Calculated properties

WN (space group P63/mmc)
functional: vdW-DF-cx
conventional cell volume: 40.55 Å³
number of atoms in the cell: 4

Ba3CuBeO5 (space group P21/m)
functional: DFT-r2SCAN
conventional cell volume: 360.2 Å³
number of atoms in the cell: 20
volume per atom: 18.01 Å³

EuDyCuS3 (space group Pnma)
functional: DFT-r2SCAN
conventional cell volume: 509.5 Å³
number of formula units Z: 4
volume per atom: 21.23 Å³

ZrSOI₂ (space group No. 2)
functional: SevenNet-l3i5+D3(BJ) (machine-learned potential)
conventional cell volume (10 atoms): 275.6 Å³

Co₂Sc₃ (space group No. 12)
functional: DFT-PBEsol
conventional cell volume: 343.6 Å³
number of formula units Z: 4
volume per atom: 17.18 Å³

LiInO₂ (lithium indium oxide) (space group No. 122)
functional: MACE-MPA-0 (machine-learned potential)
conventional cell volume (16 atoms): 215.1 Å³
volume per atom: 13.44 Å³

Ga₃In₅P₃Sb₅ (space group No. 6)
functional: DFT-PBEsol
conventional cell volume: 459.4 Å³
number of atoms in the cell: 16

GaAlPSb (space group R3m)
functional: PET-OMat-S (machine-learned potential)
conventional cell volume (hexagonal axes): 301.3 Å³
number of formula units Z: 3

IrYS₃ (space group No. 63)
functional: DFT-r2SCAN
conventional cell volume: 360.8 Å³
number of atoms in the cell: 20

Ag₃Zn (space group No. 221)
functional: PET-MAD-S 1.6 (machine-learned potential)
conventional cell volume: 66.14 Å³
number of atoms in the cell: 4

Ga₄Ca₂Sr (space group No. 71)
functional: vdW-DF2
conventional cell volume: 396.5 Å³
number of atoms in the cell: 14
volume per atom: 28.32 Å³

R8 Si (space group R-3)
functional: Tersoff (force field)
conventional cell volume (hexagonal axes): 436.7 Å³
number of atoms in the cell: 24
volume per atom: 18.20 Å³

Nb4InGeN2 (space group P-6m2)
functional: DFT-PBEsol
conventional cell volume: 116.5 Å³
number of formula units Z: 1

Mg₄Li₂GeAs₂ (space group No. 156)
functional: DFT-r2SCAN
conventional cell volume: 182.6 Å³
number of formula units Z: 1

SrAl₂S₄ (strontium thioaluminate) (space group No. 97)
functional: PBEsol+D3(BJ)
conventional cell volume (Z = 2): 306.5 Å³

Ti₂Ca₂O₅ (space group No. 123)
functional: DFT-r2SCAN
conventional cell volume: 108.8 Å³
number of formula units Z: 1